Simulation summary

crystal  space group  theory  result
PdPtAgIn  F-43m  r²SCAN  unscreened intraband plasma energy 7.23 eV; plasmonic FOM (−Re ε/Im ε) at 633 nm 0.65; fraction of incident sunlight absorbed by an opaque specimen 30 %; luminous transmittance of a 10 nm thick film 38 %; mean imaginary part of the interband dielectric function from 800 to 2500 nm 15
Ti5Nb5Si6  Amm2  r²SCAN  unscreened intraband plasma energy 2.27 eV; lowest unscreened intraband plasma energy over electric-field directions 1.56 eV; lowest-energy plasmon 19.42 eV; fraction of incident sunlight absorbed by an opaque specimen 44 %; luminous transmittance of a 10 nm thick film 19 %; hyperbolic spectral bandwidth Δ(ħω) 0.00 eV
ErZnIn  P63/mmc  r²SCAN  unscreened intraband plasma energy 4.30 eV; lowest unscreened intraband plasma energy over electric-field directions 3.56 eV; lowest-energy plasmon 13.01 eV; plasmonic FOM (−Re ε/Im ε) at 633 nm 0.20; fraction of incident sunlight absorbed by an opaque specimen 44 %; luminous transmittance of a 10 nm thick film 37 %
Nb4Ru4Ir5  I4/m  r²SCAN  unscreened intraband plasma energy 3.41 eV; lowest unscreened intraband plasma energy over electric-field directions 2.93 eV; lowest-energy plasmon 13.41 eV; fraction of incident sunlight absorbed by an opaque specimen 35 %; luminous transmittance of a 10 nm thick film 9 %; hyperbolic spectral bandwidth Δ(ħω) 0.00 eV
MgCu2Si  Cmcm  r²SCAN  unscreened intraband plasma energy 5.84 eV; lowest unscreened intraband plasma energy over electric-field directions 5.35 eV; lowest-energy plasmon 16.15 eV; plasmonic FOM (−Re ε/Im ε) at 633 nm 0.20; fraction of incident sunlight absorbed by an opaque specimen 36 %; luminous transmittance of a 10 nm thick film 25 %
Rh4Zn3Sn  P4/mmm  r²SCAN  unscreened intraband plasma energy 5.59 eV; lowest unscreened intraband plasma energy over electric-field directions 5.53 eV; lowest-energy plasmon 18.37 eV; fraction of incident sunlight absorbed by an opaque specimen 43 %; luminous transmittance of a 10 nm thick film 25 %; hyperbolic spectral bandwidth Δ(ħω) 0.00 eV
Ru2TiAl  P4/mmm  r²SCAN  unscreened intraband plasma energy 5.14 eV; lowest unscreened intraband plasma energy over electric-field directions 4.55 eV; lowest-energy plasmon 19.10 eV; fraction of incident sunlight absorbed by an opaque specimen 47 %; luminous transmittance of a 10 nm thick film 18 %; hyperbolic spectral bandwidth Δ(ħω) 0.00 eV
Y4Te3Se  R-3m  r2SCAN+rVV10  unscreened intraband plasma energy 3.43 eV; lowest unscreened intraband plasma energy over electric-field directions 2.64 eV; lowest-energy plasmon 16.09 eV; plasmonic FOM (−Re ε/Im ε) at 633 nm 0.89; fraction of incident sunlight absorbed by an opaque specimen 43 %; luminous transmittance of a 10 nm thick film 71 %